Calculated properties

formula  symmetry  theory  result
ordered YSc0.5In0.5N2  Pmmm, #47  r2SCAN+SOC  volume of the conventional unit cell (8 atoms) 107.4 Å³
GaCuSSe  Pmm2, #25  PET-OMAD-S+D3(BJ) (machine-learned potential)  volume of the conventional unit cell (Z = 1) 76.73 Å³; volume per atom 19.18 Å³
Sn2Rb2O3  R-3m, #166  r²SCAN  unit-cell volume (hexagonal axes) 490.8 Å³; number of atoms in the cell 21; volume per atom 23.37 Å³
ordered In0.5Al0.5Cl2  Pnma, #62  HSEsol  conventional cell volume 700.3 Å³; number of atoms in the cell 24
K3RbBeP2  R3m  r²SCAN  unit-cell volume (hexagonal axes, 21 atoms) 696.8 Å³
Ni3IrZn4  Pmmm  r²SCAN  unit cell volume 97.12 Å³; number of formula units Z 1
GaZr3N  Cmcm, #63  r²SCAN  unit cell volume (20 atoms) 343.3 Å³
ordered Sn0.25Si0.75O2  P3m1, #156  SevenNet-l3i5 (machine-learned potential)  unit cell volume (12 atoms) 237.2 Å³
titanium dioxide(B)  C2/m, #12  GGA-PBEsol  volume of the conventional unit cell 283.4 Å³; number of formula units Z 8
Ti5Nb  P6/mmm  MACE-MPA-0 (machine-learned potential)  unit cell volume (Z = 1) 103.7 Å³
Mo2V  Cmcm, #63  r2SCAN+D3(BJ)  cell volume 174.7 Å³; number of atoms in the cell 12
SnAl2ZnSb4  I-42m, #121  r²SCAN  cell volume V (16 atoms) 487.8 Å³
Ga2C3N6  R-3c  GGA-PBEsol  conventional cell volume (hexagonal axes) 755.9 Å³; number of formula units Z 6
MoAu3  R-3m  r²SCAN  unit cell volume (hexagonal axes, Z = 3) 203.2 Å³
B2 GaRh  -  SCAN  unit cell volume 26.72 Å³; number of atoms in the cell 2; volume per atom 13.36 Å³
YSc4GaN6  Cmmm  r2SCAN+rVV10  unit cell volume (Z = 2) 279.7 Å³